Computed values

DFT-r2SCAN predicts that hexagonal TiCu$_{3}$Al$_{2}$ in P6$_{3}$/mmc, no. 194 has a conventional cell volume (12 atoms) of 161.9 Å³.
CHGNet 0.3.0 (machine-learned potential) predicts that La-123 (Ba$_{2}$LaCu$_{3}$O$_{7}$) has a conventional cell volume (13 atoms) of 185.0 Å³.
PET-MAD-S 1.6 (machine-learned potential) gives tetragonal NbNO$_{5}$ in P4/nmm, no. 129 a cell volume V of 149.4 Å³ and a number of atoms in the cell of 14.
PBE+U predicts that hexagonal Zn$_{4}$CrGaO$_{7}$ in P6$_{3}$/mmc, no. 194 has a unit cell volume (Z = 2) of 304.5 Å³.
B3LYP gives monoclinic K$_{3}$CdB$_{5}$O$_{10}$ in P2$_{1}$/c, no. 14 (remark: it relaxed far from the starting structure) a volume of the unit cell of 1136 Å³ and a number of formula units Z of 4.
DFT-r2SCAN gives tetragonal BaPbZr$_{2}$O$_{6}$ in I$\bar{4}$2m, no. 121 a volume of the conventional unit cell (Z = 2) of 289.9 Å³ and a volume per atom of 14.49 Å³.
PET-OMat-S (machine-learned potential) predicts that ScZn2Al3 in P6/mmm has a conventional cell volume (Z = 1) of 105.4 Å³.
SevenNet-0 (machine-learned potential) gives KLaZr2O6 in Pmm2 a cell volume of 147.9 Å³ and a number of formula units Z of 1.
DFT-r2SCAN predicts that Na2Li2AgCl5 in Immm has a conventional cell volume (Z = 2) of 397.0 Å³.
PET-OMat-S (machine-learned potential) predicts that hexagonal La$_{6}$CoSn$_{2}$ in P$\bar{6}$2m, no. 189 has a unit cell volume of 277.6 Å³, a number of atoms in the cell of 9 and a volume per atom of 30.84 Å³.
SevenNet-l3i5 (machine-learned potential) predicts that orthorhombic MnRh$_{2}$NiAl$_{4}$ in Cmmm, no. 65 has a cell volume V (Z = 4) of 423.5 Å³.
DFT-r2SCAN gives hexagonal Hg in P6$_{3}$/mmc, no. 194 a unit-cell volume (2 atoms) of 56.14 Å³.
PET-OMAD-S (machine-learned potential) gives hexagonal CaCuSn in P$\bar{6}$2m, no. 189 a volume of the conventional unit cell (9 atoms) of 189.0 Å³.
DFT-r2SCAN predicts that tetragonal Ba$_{2}$CuO$_{2}$F$_{2}$ in I4/mmm, no. 139 has a volume of the unit cell (14 atoms) of 223.7 Å³.
PET-OMat-S (machine-learned potential) predicts that HoFe₂Sn₂ in I4/mmm, no. 139 has a unit cell volume of 202.6 Å³ and a number of formula units Z of 2.
DFT-PBEsol gives triclinic Na$_{3}$InI$_{3}$Cl$_{3}$ in P1, no. 1 a conventional cell volume of 306.8 Å³, a number of atoms in the cell of 10 and a volume per atom of 30.68 Å³.